Computed values

Formula & Symmetry & Method & Result \\
\hline
SnO & P2$_{1}$3 & r²SCAN with independent particles and optB86b-vdW's gap & ion-clamped dielectric constant within the independent-particle approximation (IPA) 7.76; polarization-dependent absorption edge shift 0.00 eV \\
NaCl-type ScP & - & PBE & modulus of rigidity (G) 64 GPa; Young's modulus (Y) 157 GPa \\